Simulation summary

r2SCAN+rVV10 predicts that the thallium bismuth scandium telluride Tl3Bi2ScTe6 (C2/m, monoclinic) has an electron effective mass of 0.33 m_e.
HSE06 gives Ag2BaSiS3Se (P1, triclinic) an onset of strong absorption (10 per μm) of 3.586 eV, a reflectance at 589 nm of 18.61 %, a refractive index at 589 nm of 2.517, an extinction coefficient at 589 nm of 0.002, a refractive index at 193 nm of 2.375 and an extinction coefficient at 193 nm of 1.632.